DFT results

LiSc2Be8P8 (C2/m) was studied in r2SCAN, where its unit cell volume equals 560.1 Å³ and its number of formula units Z equals 2.

Mg13Cd7Zn14SiSe35 (P1) was studied in HSEsol, where its volume of the conventional unit cell equals 1739 Å³, its number of atoms in the cell equals 70 and its volume per atom equals 24.84 Å³.

Within r2SCAN, Tl2Sn2TaO5 (Cmmm) is found to have a cell volume of 419.4 Å³, a number of formula units Z of 2 and a volume per atom of 20.97 Å³.

CsB3O5 (P212121) was studied in revPBE, where its conventional cell volume equals 555.8 Å³ and its number of formula units Z equals 4.

Within r2SCAN, orthorhombic CuGaSeTe (#24) is found to have a unit cell volume (16 atoms) of 392.5 Å³.

orthorhombic barium palladium oxide (BaPd₂O₃) (#65) was studied in PBEsol, where its unit cell volume (12 atoms) equals 189.3 Å³.

cubic Nb₃Sb₂Te₅ (#217) was studied in r2SCAN, where its unit cell volume equals 968.0 Å³ and its number of formula units Z equals 4.

orthorhombic lanthanum rhodium silicide (LaRh₂Si) (#63) was studied in r2SCAN, where its volume of the conventional unit cell equals 301.4 Å³ and its number of formula units Z equals 4.

Mn2O3 (C2/c) was studied in r2SCAN, where its unit-cell volume (20 atoms) equals 204.2 Å³.

hexagonal MoS₂Se₂Ti (#187) was studied in r²SCAN+rVV10, where its unit cell volume equals 119.7 Å³ and its number of formula units Z equals 1.

orthorhombic rhenium nickel beryllium silicide (Re₂Ni₂BeSi) (#63) was studied in r2SCAN, where its unit cell volume (24 atoms) equals 267.1 Å³ and its volume per atom equals 11.13 Å³.

trigonal barium aluminum titanium oxide (BaAl₂Ti₂O₈) (#147) was studied in HSE06, where its cell volume (13 atoms) equals 212.7 Å³ and its volume per atom equals 16.36 Å³.

CuGa2SbTe2 (I-4m2) was studied in r2SCAN, where its unit cell volume equals 334.3 Å³, its number of formula units Z equals 2 and its volume per atom equals 27.86 Å³.

Within r2SCAN, TaWC2 (P4/mmm) is found to have a cell volume V of 43.11 Å³, a number of atoms in the cell of 4 and a volume per atom of 10.78 Å³.

tetragonal TiW₂Mn intermetallic (#129) was studied in LAK, where its conventional cell volume equals 119.6 Å³ and its number of formula units Z equals 2.

orthorhombic cesium manganese titanium telluride (Cs₂MnTiTe₄) (#70) was studied in r²SCAN+rVV10, where its unit cell volume equals 2572 Å³ and its number of formula units Z equals 8.